r2SCAN run on CuSn4S8 (copper tin sulfide) in F-43m, No. 216 finished: unscreened Drude plasma energy = 2.62 eV, energy of the lowest plasmon mode = 0.91 eV, width of the transparency window above the plasmon = 0.60 eV, absorptance averaged over the solar spectrum in the opaque limit = 73 %, daylight transmission at 10 nm thickness = 68 %, mean imaginary part of the interband dielectric function from 800 to 2500 nm = 0.39
r2SCAN run on Sr-La-Mg-Pt compound SrLaMg4Pt2 in Amm2, No. 38 finished: unscreened Drude plasma energy = 3.13 eV, lowest of the three principal unscreened plasma energies = 2.31 eV, energy of the lowest plasmon mode = 10.25 eV, localised surface plasmon Q factor (−ε1/ε2) for 633 nm light = 0.38, absorptance averaged over the solar spectrum in the opaque limit = 38 %, daylight transmission at 10 nm thickness = 32 %
r²SCAN+rVV10 run on BiIn4Te3 (bismuth indium telluride) in I4/mmm, No. 139 finished: unscreened Drude plasma energy = 6.05 eV, lowest of the three principal unscreened plasma energies = 5.85 eV, energy of the lowest plasmon mode = 14.02 eV, absorptance averaged over the solar spectrum in the opaque limit = 40 %, daylight transmission at 10 nm thickness = 20 %, spectral width of the hyperbolic regime = 0.00 eV
r2SCAN run on BaSrNi2P2 in P-3m1 finished: unscreened Drude plasma energy = 4.18 eV, lowest of the three principal unscreened plasma energies = 0.86 eV, energy of the lowest plasmon mode = 2.71 eV, width of the transparency window above the plasmon = 0.00 eV, localised surface plasmon Q factor (−ε1/ε2) for 633 nm light = 0.11, absorptance averaged over the solar spectrum in the opaque limit = 49 %
r2SCAN run on cuprostibite (Cu2Sb) finished: unscreened Drude plasma energy = 6.53 eV, lowest of the three principal unscreened plasma energies = 5.71 eV, energy of the lowest plasmon mode = 15.34 eV, absorptance averaged over the solar spectrum in the opaque limit = 36 %, daylight transmission at 10 nm thickness = 23 %, spectral width of the hyperbolic regime = 0.00 eV
r²SCAN+rVV10 run on La2Ru2I (lanthanum ruthenium iodide) in P6_3/mmc, No. 194 finished: unscreened Drude plasma energy = 1.84 eV, lowest of the three principal unscreened plasma energies = 0.51 eV, energy of the lowest plasmon mode = 9.45 eV, absorptance averaged over the solar spectrum in the opaque limit = 53 %, daylight transmission at 10 nm thickness = 30 %, spectral width of the hyperbolic regime = 0.00 eV
r2SCAN run on Mn-Pd-In compound MnPd4In3 in P4/mmm, No. 123 finished: unscreened Drude plasma energy = 7.06 eV, lowest of the three principal unscreened plasma energies = 6.93 eV, energy of the lowest plasmon mode = 11.82 eV, localised surface plasmon Q factor (−ε1/ε2) for 633 nm light = 0.43, absorptance averaged over the solar spectrum in the opaque limit = 32 %, daylight transmission at 10 nm thickness = 44 %
r2SCAN run on Ta-V-Ru compound Ta2V3Ru in R-3m, No. 166 finished: unscreened Drude plasma energy = 3.98 eV, lowest of the three principal unscreened plasma energies = 3.79 eV, energy of the lowest plasmon mode = 20.81 eV, absorptance averaged over the solar spectrum in the opaque limit = 39 %, daylight transmission at 10 nm thickness = 10 %, spectral width of the hyperbolic regime = 0.00 eV
r2SCAN run on Sc-Cu-Zn compound ScCu2Zn2 in P2_1/m, No. 11 finished: unscreened Drude plasma energy = 4.13 eV, lowest of the three principal unscreened plasma energies = 3.34 eV, energy of the lowest plasmon mode = 12.62 eV, localised surface plasmon Q factor (−ε1/ε2) for 633 nm light = 0.24, absorptance averaged over the solar spectrum in the opaque limit = 40 %, daylight transmission at 10 nm thickness = 26 %
r2SCAN run on Ca2Pd4Sn3Sb (calcium palladium tin antimonide) in P-4m2, No. 115 finished: unscreened Drude plasma energy = 4.73 eV, lowest of the three principal unscreened plasma energies = 2.79 eV, energy of the lowest plasmon mode = 11.88 eV, localised surface plasmon Q factor (−ε1/ε2) for 633 nm light = 0.99, absorptance averaged over the solar spectrum in the opaque limit = 33 %, daylight transmission at 10 nm thickness = 46 %
r2SCAN run on Sc-Rh-In compound ScRhIn2 in I4/mmm, No. 139 finished: unscreened Drude plasma energy = 4.51 eV, lowest of the three principal unscreened plasma energies = 4.39 eV, energy of the lowest plasmon mode = 12.16 eV, localised surface plasmon Q factor (−ε1/ε2) for 633 nm light = 0.35, absorptance averaged over the solar spectrum in the opaque limit = 35 %, daylight transmission at 10 nm thickness = 20 %
r2SCAN run on Ag-Zn compound AgZn15 in P-6m2, No. 187 finished: unscreened Drude plasma energy = 7.31 eV, lowest of the three principal unscreened plasma energies = 6.97 eV, energy of the lowest plasmon mode = 11.80 eV, localised surface plasmon Q factor (−ε1/ε2) for 633 nm light = 0.41, absorptance averaged over the solar spectrum in the opaque limit = 22 %, daylight transmission at 10 nm thickness = 7 %
r2SCAN run on Ti-Nb-Pd compound TiNbPd14 in P4/mmm, No. 123 finished: unscreened Drude plasma energy = 4.16 eV, lowest of the three principal unscreened plasma energies = 3.41 eV, energy of the lowest plasmon mode = 8.41 eV, localised surface plasmon Q factor (−ε1/ε2) for 633 nm light = 0.29, absorptance averaged over the solar spectrum in the opaque limit = 34 %, daylight transmission at 10 nm thickness = 14 %
r2SCAN run on Sr-Cu-Sn compound Sr2CuSn3 in Fmmm, No. 69 finished: unscreened Drude plasma energy = 1.82 eV, lowest of the three principal unscreened plasma energies = 1.36 eV, energy of the lowest plasmon mode = 11.69 eV, absorptance averaged over the solar spectrum in the opaque limit = 54 %, daylight transmission at 10 nm thickness = 24 %, spectral width of the hyperbolic regime = 0.00 eV
r2SCAN run on La-In compound La3In4 in Cmcm, No. 63 finished: unscreened Drude plasma energy = 1.76 eV, lowest of the three principal unscreened plasma energies = 1.40 eV, energy of the lowest plasmon mode = 11.42 eV, localised surface plasmon Q factor (−ε1/ε2) for 633 nm light = 0.04, absorptance averaged over the solar spectrum in the opaque limit = 45 %, daylight transmission at 10 nm thickness = 27 %
r2SCAN run on Co2PdSe4 in C2/m finished: unscreened Drude plasma energy = 3.35 eV, lowest of the three principal unscreened plasma energies = 2.29 eV, energy of the lowest plasmon mode = 20.83 eV, localised surface plasmon Q factor (−ε1/ε2) for 633 nm light = 0.12, absorptance averaged over the solar spectrum in the opaque limit = 46 %, daylight transmission at 10 nm thickness = 29 %
r2SCAN run on Hf6SiBi2 in P-62m, No. 189 finished: unscreened Drude plasma energy = 2.03 eV, energy of the lowest plasmon mode = 17.48 eV, absorptance averaged over the solar spectrum in the opaque limit = 46 %, daylight transmission at 10 nm thickness = 18 %, spectral width of the hyperbolic regime = 0.00 eV, mean imaginary part of the interband dielectric function from 800 to 2500 nm = 31
r2SCAN run on V4ZnGaC2 in P-6m2 finished: unscreened Drude plasma energy = 2.82 eV, lowest of the three principal unscreened plasma energies = 1.75 eV, energy of the lowest plasmon mode = 14.34 eV, absorptance averaged over the solar spectrum in the opaque limit = 45 %, daylight transmission at 10 nm thickness = 21 %, spectral width of the hyperbolic regime = 0.00 eV
r²SCAN+rVV10 run on Po2Se3 in C2/m, No. 12 finished: unscreened Drude plasma energy = 4.04 eV, lowest of the three principal unscreened plasma energies = 1.18 eV, energy of the lowest plasmon mode = 6.84 eV, localised surface plasmon Q factor (−ε1/ε2) for 633 nm light = 0.14, absorptance averaged over the solar spectrum in the opaque limit = 34 %, daylight transmission at 10 nm thickness = 10 %
r²SCAN+rVV10 run on La4SiAsTe2 in P2/m, No. 10 finished: unscreened Drude plasma energy = 3.06 eV, lowest of the three principal unscreened plasma energies = 2.89 eV, energy of the lowest plasmon mode = 0.85 eV, width of the transparency window above the plasmon = 0.08 eV, absorptance averaged over the solar spectrum in the opaque limit = 66 %, daylight transmission at 10 nm thickness = 51 %
r2SCAN run on Sc6Rh5Al7 in P63/mcm finished: unscreened Drude plasma energy = 2.03 eV, lowest of the three principal unscreened plasma energies = 1.72 eV, energy of the lowest plasmon mode = 16.82 eV, localised surface plasmon Q factor (−ε1/ε2) for 633 nm light = 0.32, absorptance averaged over the solar spectrum in the opaque limit = 42 %, daylight transmission at 10 nm thickness = 29 %
r2SCAN run on Ti2Pd9Sb (titanium palladium antimonide) in P4/mmm, No. 123 finished: unscreened Drude plasma energy = 2.42 eV, lowest of the three principal unscreened plasma energies = 1.78 eV, absorptance averaged over the solar spectrum in the opaque limit = 37 %, daylight transmission at 10 nm thickness = 12 %, spectral width of the hyperbolic regime = 0.00 eV, mean imaginary part of the interband dielectric function from 800 to 2500 nm = 46
r2SCAN run on Y-Pd-Au compound YPd3Au2 in Cmmm, No. 65 finished: unscreened Drude plasma energy = 4.80 eV, lowest of the three principal unscreened plasma energies = 3.59 eV, absorptance averaged over the solar spectrum in the opaque limit = 46 %, daylight transmission at 10 nm thickness = 27 %, spectral width of the hyperbolic regime = 0.00 eV, mean imaginary part of the interband dielectric function from 800 to 2500 nm = 21
r2SCAN run on Ni-Ga compound NiGa2 in Fm-3m, No. 225 finished: unscreened Drude plasma energy = 8.56 eV, energy of the lowest plasmon mode = 14.79 eV, localised surface plasmon Q factor (−ε1/ε2) for 633 nm light = 0.64, absorptance averaged over the solar spectrum in the opaque limit = 27 %, daylight transmission at 10 nm thickness = 38 %, mean imaginary part of the interband dielectric function from 800 to 2500 nm = 14
r2SCAN run on TaNb2Ir3 in P4/mmm finished: unscreened Drude plasma energy = 7.35 eV, lowest of the three principal unscreened plasma energies = 6.79 eV, energy of the lowest plasmon mode = 13.52 eV, absorptance averaged over the solar spectrum in the opaque limit = 37 %, daylight transmission at 10 nm thickness = 15 %, spectral width of the hyperbolic regime = 0.00 eV
r2SCAN run on La2Pd4ZnGe3 (lanthanum palladium zinc germanide) in P-4m2, No. 115 finished: unscreened Drude plasma energy = 3.96 eV, lowest of the three principal unscreened plasma energies = 3.21 eV, energy of the lowest plasmon mode = 12.83 eV, localised surface plasmon Q factor (−ε1/ε2) for 633 nm light = 0.21, absorptance averaged over the solar spectrum in the opaque limit = 41 %, daylight transmission at 10 nm thickness = 35 %
r2SCAN run on Ag-Ga-Al compound AgGa3Al in P6_3mc, No. 186 finished: unscreened Drude plasma energy = 8.99 eV, lowest of the three principal unscreened plasma energies = 8.85 eV, energy of the lowest plasmon mode = 13.71 eV, localised surface plasmon Q factor (−ε1/ε2) for 633 nm light = 2.1, absorptance averaged over the solar spectrum in the opaque limit = 11 %, daylight transmission at 10 nm thickness = 9 %
r2SCAN run on Ni2PdGe4 in R-3m finished: unscreened Drude plasma energy = 6.37 eV, lowest of the three principal unscreened plasma energies = 4.27 eV, energy of the lowest plasmon mode = 17.48 eV, localised surface plasmon Q factor (−ε1/ε2) for 633 nm light = 0.13, absorptance averaged over the solar spectrum in the opaque limit = 36 %, daylight transmission at 10 nm thickness = 23 %
r2SCAN run on Sm-Ga compound SmGa2 in P6/mmm, No. 191 finished: unscreened Drude plasma energy = 4.63 eV, lowest of the three principal unscreened plasma energies = 4.14 eV, energy of the lowest plasmon mode = 13.91 eV, absorptance averaged over the solar spectrum in the opaque limit = 51 %, daylight transmission at 10 nm thickness = 28 %, spectral width of the hyperbolic regime = 0.00 eV
r2SCAN run on Ca-Mg-Au compound Ca3Mg2Au4 in C2/m, No. 12 finished: unscreened Drude plasma energy = 4.28 eV, lowest of the three principal unscreened plasma energies = 3.68 eV, energy of the lowest plasmon mode = 8.44 eV, localised surface plasmon Q factor (−ε1/ε2) for 633 nm light = 0.94, absorptance averaged over the solar spectrum in the opaque limit = 31 %, daylight transmission at 10 nm thickness = 38 %
r2SCAN run on Y3Ag2Ga4 in C2/m finished: unscreened Drude plasma energy = 3.48 eV, lowest of the three principal unscreened plasma energies = 3.02 eV, energy of the lowest plasmon mode = 13.27 eV, localised surface plasmon Q factor (−ε1/ε2) for 633 nm light = 0.19, absorptance averaged over the solar spectrum in the opaque limit = 44 %, daylight transmission at 10 nm thickness = 29 %
r2SCAN run on Ca-La-Ag compound CaLa2Ag9 in R-3m, No. 166 finished: unscreened Drude plasma energy = 3.20 eV, lowest of the three principal unscreened plasma energies = 2.65 eV, energy of the lowest plasmon mode = 9.00 eV, localised surface plasmon Q factor (−ε1/ε2) for 633 nm light = 1.0, absorptance averaged over the solar spectrum in the opaque limit = 29 %, daylight transmission at 10 nm thickness = 35 %